Calculated properties

When PtSrTeO<sub>6</sub> (P312) (-3% isotropic strain within the (0001) plane) is calculated with HSE06+BSE, the E<sub>X</sub> (lowest bright state) is 3.918 eV.

We ran G0W0+BSE on FeO<sub>4</sub> (C2/c) (at p = 1.5 GPa) and found that its E<sub>X</sub> (lowest bright state) is 1.665 eV.